First-principles data

Crystal, Space group, Theory, Result
ZrAg2Au, I4/mmm, PBEsol, unit cell volume (Z = 2) 141.7 Å³; volume per atom 17.71 Å³
ZnY3, P4/mmm, MS-B86bl, unit cell volume (4 atoms) 114.2 Å³; volume per atom 28.55 Å³